{"formula": "Zr2WRu5B2", "sg": "P4/mbm", "xc": "r2SCAN meta-GGA", "zirconium 4d occupation number per atom": 2.9, "occupied Zr 4d band center relative to the Fermi level [eV]": -3.01, "tungsten 5d occupation number per atom": 4.6, "occupied W 5d band center relative to the Fermi level [eV]": -3.69, "ruthenium 4d occupation number per atom": 7.2, "occupied Ru 4d band center relative to the Fermi level [eV]": -3.20}
{"formula": "BaAg4Al", "sg": "P-6m2", "xc": "r2SCAN meta-GGA", "barium 5p occupation number per atom": 6.0, "occupied Ba 5p band center relative to the Fermi level [eV]": -14.06, "silver 4d occupation number per atom": 9.8, "occupied Ag 4d band center relative to the Fermi level [eV]": -5.05, "aluminum 3p occupation number per atom": 2.8, "occupied Al 3p band center relative to the Fermi level [eV]": -2.53}
{"formula": "La3Pd4Al2", "sg": "C2/m", "xc": "r2SCAN meta-GGA", "aluminum 3p occupation number per atom": 2.1, "occupied Al 3p band center relative to the Fermi level [eV]": -2.42}
{"formula": "TiNbRhAu", "sg": "P4mm", "xc": "r2SCAN meta-GGA", "gold 5d occupation number per atom": 9.6, "occupied Au 5d band center relative to the Fermi level [eV]": -5.37}
{"formula": "Eu2Au6Al3", "sg": "R-3c", "xc": "r2SCAN meta-GGA", "aluminum 3p occupation number per atom": 2.5, "occupied Al 3p band center relative to the Fermi level [eV]": -3.68}
{"formula": "Ag2PtBr4", "sg": "Cmce", "xc": "r²SCAN+rVV10", "silver 4d occupation number per atom": 9.9, "occupied Ag 4d band centre relative to the VBM [eV]": -2.73, "platinum 5d occupation number per atom": 8.8, "occupied Pt 5d band centre relative to the VBM [eV]": -2.22, "bromine 4p occupation number per atom": 5.4, "occupied Br 4p band centre relative to the VBM [eV]": -3.40}
{"formula": "Zr2Rh5AlB2", "sg": "P4/mbm", "xc": "r2SCAN meta-GGA", "zirconium 4d occupation number per atom": 2.8, "occupied Zr 4d band center relative to the Fermi level [eV]": -3.48, "rhodium 4d occupation number per atom": 8.2, "occupied Rh 4d band center relative to the Fermi level [eV]": -3.69, "aluminum 3p occupation number per atom": 2.2, "occupied Al 3p band center relative to the Fermi level [eV]": -3.83}
{"formula": "Ga4SnS7", "sg": "Pmn2_1", "xc": "r2SCAN meta-GGA", "sulfur 3p occupation number per atom": 4.6, "occupied S 3p band centre relative to the VBM [eV]": -2.32}
{"formula": "CaPt3Ga2", "sg": "P6/mmm", "xc": "r2SCAN meta-GGA", "platinum 5d occupation number per atom": 9.1, "occupied Pt 5d band center relative to the Fermi level [eV]": -3.69, "gallium 4s occupation number per atom": 1.2, "occupied Ga 4s band center relative to the Fermi level [eV]": -7.37, "gallium 4p occupation number per atom": 2.4, "occupied Ga 4p band center relative to the Fermi level [eV]": -4.05}
{"formula": "Sr4In3Si", "sg": "Pmm2", "xc": "r2SCAN meta-GGA", "indium 5s occupation number per atom": 1.4, "occupied In 5s band center relative to the Fermi level [eV]": -5.23, "indium 5p occupation number per atom": 2.8, "occupied In 5p band center relative to the Fermi level [eV]": -1.45, "silicon 3p occupation number per atom": 3.7, "occupied Si 3p band center relative to the Fermi level [eV]": -1.50}
{"formula": "Zr6CuBi2", "sg": "P-62m", "xc": "r2SCAN meta-GGA", "zirconium 4d occupation number per atom": 3.1, "occupied Zr 4d band center relative to the Fermi level [eV]": -1.50, "copper 3d occupation number per atom": 9.5, "occupied Cu 3d band center relative to the Fermi level [eV]": -3.65, "bismuth 6s occupation number per atom": 1.6, "occupied Bi 6s band center relative to the Fermi level [eV]": -11.71}
{"formula": "Sc12Fe6Sn", "sg": "Im-3", "xc": "r2SCAN meta-GGA", "scandium 3d occupation number per atom": 1.9, "occupied Sc 3d band center relative to the Fermi level [eV]": -1.44, "iron 3d occupation number per atom": 6.9, "occupied Fe 3d band center relative to the Fermi level [eV]": -2.27, "tin 5s occupation number per atom": 1.4, "occupied Sn 5s band center relative to the Fermi level [eV]": -7.86}
{"formula": "C20H22Ag2F12O4S4", "sg": "P-1", "xc": "r²SCAN+rVV10", "silver 4d occupation number per atom": 9.9, "occupied Ag 4d band centre relative to the VBM [eV]": -2.21, "hydrogen 1s occupation number per atom": 0.7, "occupied H 1s band centre relative to the VBM [eV]": -5.60, "carbon 2p occupation number per atom": 2.5, "occupied C 2p band centre relative to the VBM [eV]": -5.80}
{"formula": "ScTiIn2", "sg": "P4/mmm", "xc": "r2SCAN meta-GGA", "indium 5p occupation number per atom": 2.5, "occupied In 5p band center relative to the Fermi level [eV]": -2.85}
{"formula": "Rb3Cd2F7", "sg": "I4/mmm", "xc": "r2SCAN meta-GGA", "rubidium 4p occupation number per atom": 6.0, "occupied Rb 4p band centre relative to the VBM [eV]": -8.10, "cadmium 4d occupation number per atom": 9.9, "occupied Cd 4d band centre relative to the VBM [eV]": -5.13, "fluorine 2p occupation number per atom": 5.8, "occupied F 2p band centre relative to the VBM [eV]": -1.80}
{"formula": "SrRuZnGa2", "sg": "P4/mmm", "xc": "r2SCAN meta-GGA", "ruthenium 4d occupation number per atom": 7.7, "occupied Ru 4d band center relative to the Fermi level [eV]": -2.87, "zinc 3d occupation number per atom": 10, "occupied Zn 3d band center relative to the Fermi level [eV]": -7.39, "gallium 4s occupation number per atom": 1.4, "occupied Ga 4s band center relative to the Fermi level [eV]": -6.59}